First-principles data

Compound & Space group & Functional & Result \\
\hline
AgK₂F₄ & C2/m & PET-MAD-S 1.6 (machine-learned potential) & unit-cell volume (14 atoms) 235.0 Å³; volume per atom 16.78 Å³ \\
HfAl₂CaO₆ & Imm2 & PBEsol & unit cell volume (20 atoms) 197.6 Å³; volume per atom 9.880 Å³ \\
beta-quartz GeO₂ & - & PBEsol & volume of the unit cell 150.5 Å³; number of formula units Z 3 \\
CdTe₅ & Pmna & PET-OMAD-S (machine-learned potential) & volume of the unit cell (Z = 2) 367.6 Å³ \\
Al₂Ga₂InAs₅ & Cm & PBE & cell volume 494.3 Å³; number of atoms in the cell 20 \\
NbSb & P213 & rSCAN & conventional cell volume 160.2 Å³; number of formula units Z 4 \\
Al₄ZnCdO₈ & F-43m & PBEsol & volume of the unit cell (56 atoms) 562.7 Å³ \\
Al₄NiRu₂Ir & Pmm2 & PBEsol & cell volume V 103.3 Å³; number of atoms in the cell 8 \\